Calculated properties

| Compound | Functional | Remark | κ_e + κ_ph at 300 K [W/(m·K)] | 300 K electronic heat conductivity λ_e [W/(m·K)] | κ_ph at 300 K [W/(m·K)] |
|---|---|---|---|---|---|
| a-TiZr (atomic ratio Ti:Zr = 53:47) | r2SCAN | a learned potential made the glass; some cells are partly ordered; this method failed its lab check | 5.15 | 4.48 | 0.67 |
| a-NiCaWP (atomic ratio Ni:Ca:W:P = 67:16:5:12) | r2SCAN | a learned potential made the glass; this method failed its lab check | 4.57 | 3.99 | 0.58 |
| amorphous Mo54B40P6 | r2SCAN | a learned potential made the glass; this method failed its lab check | 5.38 | 4.71 | 0.67 |
| a-CuZr (atomic ratio Cu:Zr = 59:41) | r2SCAN | a learned potential made the glass; this method failed its lab check | 4.95 | 4.29 | 0.66 |